- orthorhombic Ca3PbTe4 (space group Pmmm, orthorhombic): r2SCAN+rVV10 unit-cell volume 261.5 Å³, number of formula units Z 1
- InGaN2 (space group P3m1): DFT-PBE unit-cell volume 56.03 Å³, number of atoms in the cell 4
- monoclinic Zn4SnPbGe2As8 (space group C2, monoclinic): PBEsol+D3 unit-cell volume (Z = 2) 759.9 Å³
- orthorhombic ReRh2 (space group Cmcm, orthorhombic): vdW-DF-cx unit-cell volume (12 atoms) 165.5 Å³